With PBE+D2, we obtain for NiVN2Br2 (space group P-6m2) (remark: another spin order may be lower) a net moment of 2.39 μB/formula unit.
With DFT-r2SCAN, we obtain for cubic Ti4Fe4Rh3Sn4 (space group P-43m) a total magnetization of 2.73 μB per formula unit.
Calculations on hexagonal TiFePb (space group P6_3/mmc) with DFT-PBEsol (remark: not the ground state; doubtful) yield a M_tot per f.u. of 1.03 Bohr magnetons.
With DFT-r2SCAN, we obtain for orthorhombic W2Mn4Si5 (space group Ibam) a net magnetic moment of 0.00 μB/formula unit.